DFT results

crystal	space group	theory	conduction-band effective mass [m_e]
GaLiSe₄Sn	#82	r2SCAN+rVV10	0.32